DFT results

BaSrZrSnO6 in F-43m was studied in r²SCAN+rVV10, where its net magnetic moment per formula unit equals 0.00 μB.

Cs2LiCrF6 in P-3m1 was studied in r²SCAN+U (remark: the magnetic order is undecided), where its magnetic moment equals 3.0 μB per formula unit.

LiGd2RuO6 in P2_1/c was studied in r2SCAN, where its total spin moment equals 0.00 μB per formula unit.

FePtNi2 in Pmmm was studied in PBEsol (remark: another spin order may be lower), where its net magnetic moment equals 4.30 μB per formula unit.

Y6Fe2Au in Immm was studied in r2SCAN, where its total spin moment equals 0.00 μB per formula unit.

Within PBE, barium disilicide in P4_332 is found to have a magnetic moment per formula unit of 0.00 μB.

LaTi2Al20 in Fd-3m was studied in optB86b-vdW, where its total spin moment equals 0.00 μB per formula unit.

MgAlSbTe in Pmn2_1 was studied in HSEsol, where its net moment equals 0.00 μB/formula unit.